Calculated properties

crystal	symmetry	system	method	remark	result
inverse spinel Zn2SnO4	Imma	Cl on O's site, site 8h at 0 0.02 0.23	HSE	-	transition level above valence band (+1/0) 2.79 eV; transition level below conduction band (+1/0) 0.03 eV
amorphous InGaZnO4	-	interstitial Au, mean over sites	HSE	this method failed its lab check; a learned potential made the glass	transition level above valence band (+3/+2) 1.55 eV; transition level below conduction band (+3/+2) 1.14 eV; transition level above valence band (+2/+1) 1.05 eV; transition level below conduction band (+2/+1) 1.64 eV; transition level above valence band (+3/+1) 1.30 eV; transition level below conduction band (+3/+1) 1.39 eV
α-alumina	-	Si_Al	PBE0	some electrons of Si_Al(-2) may be the host's own; some electrons of Si_Al(-3) may be the host's own	transition level above valence band (-2/-3) 8.27 eV
Ca2SnO4	Imma	Ca vacancy, site 4e at 0 0.25 0.61	r2SCAN with HSE06 band edges	-	transition level above valence band (+2/+1) 0.95 eV; transition level below conduction band (+2/+1) 2.78 eV; transition level above valence band (-1/-2) 2.10 eV; transition level below conduction band (-1/-2) 1.63 eV
monoclinic AgInSe3Zn	Cm, no. 8	V_In	HSE	further charges may be stable	transition level above valence band (+1/-1) 0.36 eV; transition level below conduction band (+1/-1) 0.59 eV; transition level above valence band (-1/-2) 0.61 eV; transition level below conduction band (-1/-2) 0.34 eV
Cu3VTe3S	R3m	N on S's site	r2SCAN with HSE06 band edges	-	transition level above valence band (0/-1) 0.06 eV; transition level below conduction band (0/-1) 0.99 eV
orthorhombic AsCdPSi	I212121, no. 24	H_i	r2SCAN with HSE06 band edges	-	transition level above valence band (+1/-1) 1.18 eV; transition level below conduction band (+1/-1) 0.67 eV
orthorhombic Ag2AlF7Zn	Imma, no. 74	V_F, crystallographic site 4e, x/a = 0, y/b = 0.25, z/c = 0.86	DD-RSH-CAM	-	transition level above valence band (+1/-1) 5.61 eV; transition level below conduction band (+1/-1) 1.71 eV
monoclinic silver antimony sulfide	C2/c, no. 15	S_Sb	r2SCAN with HSE06 band edges	-	transition level above valence band (+1/0) 0.78 eV; transition level below conduction band (+1/0) 1.34 eV; transition level above valence band (0/-1) 0.85 eV; transition level below conduction band (0/-1) 1.27 eV
delafossite AgAlO2	R-3m	Sm on Ag's site	r2SCAN with HSE06 band edges	further charges may be stable; 4f levels left out	transition level above valence band (+2/+1) 2.08 eV; transition level below conduction band (+2/+1) 0.72 eV
CdGaPS	R3m	P on S's site	HSE	further charges may be stable	transition level above valence band (+1/0) 0.07 eV; transition level below conduction band (+1/0) 2.06 eV; transition level above valence band (0/-1) 0.52 eV; transition level below conduction band (0/-1) 1.61 eV
M-yttrium tantalate	C2/c, no. 15	F_O, Wyckoff position 8f (0.16, 0.29, 0.66)	r2SCAN with HSE06 band edges	-	transition level above valence band (+1/0) 4.40 eV; transition level below conduction band (+1/0) 1.32 eV